First-principles data

Rh2Co [P-3m1] by HSE (remark: other calculations of this phase find no net moment) => total magnetic moment 2.66 μB/formula unit
trigonal B2O6U [No. 164] by r2SCAN+rVV10 => net magnetic moment 0.00 μB per formula unit
rhombohedral Ba2LaO6Ru [No. 148] by WC (remark: other calculations of this phase find no net moment) => magnetic moment 3.0 μB per formula unit
cubic MnNiPtSc [No. 216] by HISS (remark: another spin order may be lower) => total magnetic moment 6.00 μB/formula unit
Ti2NbIn [P4/mmm] by r²SCAN (remark: the magnetic order is undecided) => net moment per formula unit 0.00 μB
monoclinic Ga2S7V4 [No. 12] by r²SCAN => total magnetic moment 0.00 μB per formula unit
CdCl2-type nickelous chloride by rev-vdW-DF2 => magnetic moment 0.00 μB per formula unit
tetragonal As2FeNa2Zn [No. 115] by GGA-PBE (remark: not the ground state) => magnetic moment 3.07 μB/formula unit
Cu2CdIn2Se5 [Cm] by r2SCAN+rVV10 => total spin moment 0.00 μB per formula unit
cubic perovskite strontium cobaltate [No. 221] by GGA-PBEsol => magnetic moment 2.47 μB per formula unit
TaNbB4 [P6/mmm] by r²SCAN => magnetic moment per formula unit 0.00 μB
Ba3Ru2P4 [Pnma] by r²SCAN => magnetic moment 0.00 μB/formula unit